First-principles data

r²SCAN+rVV10 with HSE06 band edges run on SrIn2Se4 in Fddd, no. 70, Se on the In site, 32h position, fractional coordinates 0.09, 0.0, 0.95, optimal growth conditions for forming this defect (remark: further charges may be stable) finished: defect formation energy at mid-gap = 1.33 eV
PBEsol run on SiGe in P3m1, no. 156, under biaxial strain of +3% in the (0001) plane finished: lowest optical phonon frequency at Γ (imaginary shown as negative) = 56.41 1/cm
r²SCAN run on TlYO3 in P63cm, no. 185 finished: calculated bandgap = 1.4 eV
HSE06 run on CoTaS4 in Pmn21, no. 31 finished: calculated single-layer band gap = 0.62 eV
HSE06 run on Sc6As2TeSe3 in C2/m, no. 12 finished: calculated band-gap energy (incl. SOC) = 0.00 eV
r²SCAN run on 2H delafossite AgAlO2, (11-20) biaxial strain, ε∥ = +1.5%, ε⊥ = 0 finished: calculated lowest direct bandgap = 2.699 eV
r²SCAN with spin–orbit coupling run on Sr3AlSb3 in Cmce, holes (remark: The undoped crystal's own electrons and holes change the coefficient by 10 μV/K or more up to 10¹⁹ per cm³ at 900 K, and the second set's often at heavier doping and lower temperature too. Those values hang on the gap, and on giving electrons and holes the same relaxation time. r2SCAN usually makes a gap too narrow. HSE06 gives these bands a gap of 0.83 eV) finished: 300 K Seebeck coefficient when doped to 1e+18 carriers per cubic centimeter = 467 uV/K, 300 K Seebeck coefficient when doped to 1e+19 carriers per cubic centimeter = 275 uV/K, 300 K Seebeck coefficient when doped to 1e+20 carriers per cubic centimeter = 113 uV/K, 300 K Seebeck coefficient when doped to 1e+21 carriers per cubic centimeter = 24 uV/K
PBEsol run on orthorhombic perovskite KMnF3 in Pnma, no. 62, O substitutional on F (3-fold site), 8.33% O substitution (remark: not the ground state) finished: total spin moment per cell = 19 μ_B, maximum atom-resolved spin moment = 4.238 μ_B
the study of doping limits (r²SCAN, against HSE06's band edges) run on In2Se2S in Cc, no. 9 finished: E_pin(p-type) − E_VBM = 0.58 eV, upper limit of the Fermi level under n-type doping, measured down from the CBM = -0.55 eV, higher of the two doping limits, each measured into the gap from its band edge = 0.58 eV
r²SCAN run on Cu2Au12Zn5 in C2/m, no. 12 finished: resistivity × MFP, worst axis = 16.8 ×10⁻¹⁶ Ω m²
r²SCAN run on NiAl3 in C2/m, no. 12, uniaxially strained by +2% along [100], zero transverse strain finished: lowest optical phonon frequency at Γ (imaginary shown as negative) = 97.11 1/cm
r²SCAN with HSE06 band edges run on LiTiF5 in C2/c, no. 15, Pm substitutional on Li, growth conditions giving the lowest defect formation energy (remark: further charges may be stable) finished: formation energy at the VBM for charge state +2 = -8.99 eV, formation energy at the VBM for charge state +1 = -3.88 eV
r²SCAN0 run on ScBiO4 in P2/c, no. 13 finished: calculated lowest direct bandgap = 3.631 eV
r²SCAN+U and HSE06 run on SrVMoO6 in P1 (remark: signs depend on the cell's orientation) finished: piezoelectric coefficient d21 = 3.3 pC/N, piezoelectric coefficient d22 = -1.0 pC/N, piezoelectric coefficient d23 = -3.4 pC/N, piezoelectric coefficient d24 = 12.5 pC/N, piezoelectric coefficient d25 = 8.9 pC/N, piezoelectric coefficient d26 = -6.9 pC/N
r²SCAN+rVV10 run on C19H14O2 in P-1, no. 2 finished: m*h (6° off [110]) = 6.6 m_0, m*h (8° off [1−10]) = 15 m_0, mh* (10° from c*) = 18 m_0
r²SCAN+U run on Mn8O13F3 in Pm, no. 6 finished: heat of formation = -2.0 eV/atom
r²SCAN run on CaRh3O6 in P21/m finished: heat of formation = -1.4 eV/atom
r²SCAN run on Sc4Mg5Ag in P4/mmm, no. 123 finished: average QTAIM atomic volume of Sc = 18.5 Å^3, average QTAIM atomic volume of Mg = 22.2 Å^3, average QTAIM atomic volume of Ag = 37.0 Å^3
r²SCAN+rVV10 run on Fm-3m Yb(100)/R-3m RbLaO2(10-14) interface finished: shortest distance across the interface = 2.26 Å, dipole potential step across the interface = 2.92 eV
r²SCAN+rVV10 run on Mg3MnTe4 in Pmn21, no. 31 finished: Te a-axis RMS displacement at 298 K = 0.132 Å, b-axis RMS displacement of Te at 298 K = 0.132 Å, rms vibrational amplitude of tellurium in the c direction at 298 K = 0.133 Å
r²SCAN+U+rVV10 run on Cd2VCl6 in R-3, no. 148 finished: nearest-neighbour bond length d(V–Cl) = 2.49 Å, nearest-neighbour bond length d(Cd–Cl) = 2.56 Å
r²SCAN run on Mg8Pd2Au in Immm, no. 71 finished: Im ε_inter at ħω = 0.5 eV = 113, Im ε_inter at ħω = 0.75 eV = 80, Im ε_inter at ħω = 1 eV = 38, Im ε_inter at ħω = 1.25 eV = 22, Im ε_inter at ħω = 1.5 eV = 13, Im ε_inter at ħω = 2 eV = 8.7
r²SCAN+rVV10 run on Hg2GeTe4 in I-42m, no. 121 finished: D_calc = 6.87 g/cm3, E_hull (compound itself excluded from the hull) = 24 meV/atom, cohesion energy = 2.33 eV/atom
r²SCAN+rVV10 shifted to the HSE06 gap run on PrH2Cl in R-3m, no. 166 (remark: 4f levels left out) finished: calculated blueshift of the absorption onset from the bandgap = 0.10 eV, direct absorption onset at α = 10 μm⁻¹ = 2.77 eV, absorption coefficient at 589 nm from direct transitions = 0.00 per μm, ideal solar conversion efficiency of a 0.5 micron thick PV cell without phonon-assisted absorption = 8.1 %